Calculated properties

WSSe [Imm2], sheet, 1-layer / MACE-MPA-0+D3(BJ) (machine-learned potential) / cleavage energy: 0.54 J/m²
3R-niobium(IV) sulfide [R3m], sheet, 1-layer / rev-vdW-DF2 / cleavage energy: 0.40 J/m²
ScSbSeTe₂ [Cm], sheet, 1-layer / PBE+D3(BJ) / cleavage energy: 0.43 J/m²
W2Mo2S5Se3 [Cm], sheet, 2 layers / PET-MAD-S 1.6+D3(BJ) (machine-learned potential) / cleavage energy: 0.51 J/m²
CuSnO₂ [P4mm], sheet, 1-layer / rev-vdW-DF2 / cleavage energy: 0.25 J/m²
GST-124 (GeSb₂Te₄) [R3m], sheet, 1-layer / rev-vdW-DF2 / cleavage energy: 0.39 J/m²
PdNb₂S₆ [C2/m], sheet, 1-layer / PBE+D3(BJ) / cleavage energy: 0.52 J/m²
VOCl [Pmmn], sheet, 1 layer / r2SCAN+D3(BJ) / cleavage energy: 0.25 J/m²
indium(II) selenide (InSe) [R3m], sheet, 2 ML / PET-OMat-S+D3(BJ) (machine-learned potential) / cleavage energy: 0.33 J/m²
Sb₂Se₂Te [R3m], sheet, 3 ML / PET-MAD-S 1.6+D3(BJ) (machine-learned potential) / cleavage energy: 0.38 J/m²
Sn2SSe [Amm2], sheet, 2 layers / LDA / cleavage energy: 0.44 J/m²
SiSSe [P3m1], sheet, 2 ML / PET-MAD-S 1.6+D3(BJ) (machine-learned potential) / cleavage energy: 0.38 J/m²
Hf₃S₃Te₂Se [P31m], sheet, 1-layer / PBE+D3(BJ) / cleavage energy: 0.41 J/m²
SbBr3 [C2/m], sheet, 2 layers / PBE+D3(BJ) / cleavage energy: 0.18 J/m²
indium sesquitelluride (In₂Te₃) [R3̄m], sheet, 2 ML / vdW-DF-cx / cleavage energy: 0.43 J/m²
tetragonal ferrous telluride [P4/nmm], sheet, 1-layer / PBE+D3(BJ) / cleavage energy: 0.59 J/m²